Computed values

Calculations on AgGaZn$_{2}$ (space group Imm2, no. 44) with r2SCAN yield an average net Bader charge per Ag atom of -0.26 e, an average net Bader charge per Zn atom of 0.12 e and an average net Bader charge per Ga atom of 0.02 e.
Calculations on MnGa3 (space group Pnma) with r2SCAN yield an average net Bader charge per Mn atom of 0.23 e and an average net Bader charge per Ga atom of -0.08 e.
Calculations on Mo$_{2}$Nb$_{5}$Ti$_{5}$ (space group C2/m, no. 12) with r2SCAN yield an average net Bader charge per Ti atom of 0.86 e, an average net Bader charge per Nb atom of -0.49 e and an average net Bader charge per Mo atom of -0.91 e.
With r2SCAN+U+rVV10, we obtain for Cs2RbMn2Cl7 (space group I4/mmm) an average net Bader charge per Cs atom of 0.86 e, an average net Bader charge per Rb atom of 0.88 e, an average net Bader charge per Mn atom of 1.46 e and an average net Bader charge per Cl atom of -0.79 e.
Calculations on CuScZn$_{3}$ (space group P2$_{1}$/m, no. 11) with r2SCAN yield an average net Bader charge per Sc atom of 1.53 e, an average net Bader charge per Cu atom of -0.35 e and an average net Bader charge per Zn atom of -0.39 e.
With r2SCAN, we obtain for CaGe$_{2}$S$_{4}$ (space group Pnma, no. 62) an average net Bader charge per Ca atom of 1.55 e, an average net Bader charge per Ge atom of 1.20 e and an average net Bader charge per S atom of -0.99 e.
With r2SCAN, we obtain for Ga$_{3}$Pt$_{3}$Y (space group R-3, no. 148) an average net Bader charge per Y atom of 1.77 e, an average net Bader charge per Pt atom of -1.13 e and an average net Bader charge per Ga atom of 0.54 e.
Calculations on Tl3Sr2UTe6 (space group C2/m) with r2SCAN+rVV10 yield an average net Bader charge per Tl atom of 0.48 e, an average net Bader charge per Sr atom of 1.46 e, an average net Bader charge per U atom of 1.75 e and an average net Bader charge per Te atom of -1.02 e.